Calculated properties

| crystal | symmetry | case | functional | remark | result | lab value |
|---|---|---|---|---|---|---|
| MgCd4S2Te3 | R3m | - | DFT-HSE06 | - | calculated band-gap energy 0.96 eV | - |
| palladium indium antimonide (Pd3In2Sb2) | P21/c | - | DFT-r2SCAN | - | Pd 4d PDOS at EF (states/eV/Pd atom) 0.17; In 5s PDOS at EF (states/eV/In atom) 0.079; In 5p PDOS at EF (states/eV/In atom) 0.23; Sb 5s PDOS at EF (states/eV/Sb atom) 0.031; Sb 5p PDOS at EF (states/eV/Sb atom) 0.44 | - |
| Hf6RuIn2 | P-62m | - | DFT-r2SCAN | - | atomic volume 21.2 Å3/atom | - |
| ZrRh2Ni | P4/mmm | - | GAM | - | min. optical phonon freq. at Γ (imag. as negative) 160.9 cm⁻¹ | - |
| Y3Ag2Al4 intermetallic | C2/m | - | DFT-r2SCAN | - | bulk modulus B0 79 GPa | - |
| MgH2Se2O8 | P21/c | - | r2SCAN shifted to the HSE06 gap | - | n∞ 1.64; ε∞ 2.69; refractive index at 589 nm 1.66; optical birefringence (λ → ∞) 0.039; birefringence value (Δn) at λ = 589 nm 0.040; Abbe value 56 | - |
| NiAlP | F-43m | - | DFT-r2SCAN | - | density of states at the Fermi energy 0.16 per eV per atom | - |
| barium lutetium oxide (Ba3Lu4O9) | R32 | - | DFT-r2SCAN | - | band-gap shift per unit pressure 10.5 meV/GPa; calculated band gap volume deformation potential -1.24 eV; calculated direct-gap volume deformation potential aV -1.24 eV; K 118 GPa | - |
| Ba2TiSi2O8 | P4bm | P on Si's site, in the growth that favours it most | r2SCAN with HSE06 band edges | further charges may be stable | midgap formation energy -0.48 eV | - |
| Co3Pd2Ni3 intermetallic | P3m1 | - | MACE-MPA-0 (machine-learned potential) | without LO-TO splitting | maximum zone-center phonon frequency (no LO-TO splitting) 268 cm⁻¹ | - |
| rubidium calcium chloride (RbCaCl3) | P4/mbm | - | DFT-HSE06 | - | E_form -2.39 eV atom⁻¹ | - |
| CsBa2Ir | Cmcm | - | optB86b-vdW | - | E_form -0.03 eV atom⁻¹ | - |
| calcium iron nitride (Ca2FeN2) | C2/m | - | DFT-r2SCAN | - | Fe 3d orbital occupancy per atom 6.4; VBM-referenced center of mass of the occupied Fe 3d partial DOS -3.06 eV; N 2p orbital occupancy per atom 4.6; VBM-referenced center of mass of the occupied N 2p partial DOS -3.00 eV | - |
| scandium aluminate (ScAlO3) | R-3 | - | DFT-r2SCAN | - | band-gap shift per unit pressure 14.4 meV/GPa; calculated band gap volume deformation potential -3.10 eV; calculated direct-gap volume deformation potential aV -3.13 eV; K 216 GPa | ScAlO3 (orthorhombic perovskite, Pnma): bulk modulus = 232 GPa (298 K) |
| cobalt chromium nitride (Co3CrN4) | I-42m | - | DFT-r2SCAN | - | magnitude of e²qQ/h at the N site 0.746 MHz; frequency of the uppermost N NQR line 0.559 MHz | - |
| tetragonal ScVO4 (110) with a layered antiperovskite Na4OI2 (001) overlayer | - | - | r2SCAN+rVV10 with HSE06 band edges | - | valence band offset (Na4OI2 relative to ScVO4) 2.92 eV; conduction band offset (Na4OI2 relative to ScVO4) 2.50 eV | - |